Crystal & Symmetry & Method & Result \\
\hline
cubic cadmium selenide & F-43m & r2SCAN+rVV10 & volume of the conventional unit cell 227.0 Å³; number of formula units Z 4 \\
TaHg2F6 & Cmmm & r2SCAN+rVV10 & volume of the conventional unit cell (18 atoms) 295.2 Å³ \\
Mo5TiSb2 & P-4m2 & HSEsol & volume of the conventional unit cell 127.1 Å³; number of formula units Z 1 \\
Sr2Ta2O7 & Cmcm & r2SCAN+SOC & volume of the conventional unit cell 615.9 Å³; number of atoms in the cell 44; volume per atom 14.00 Å³ \\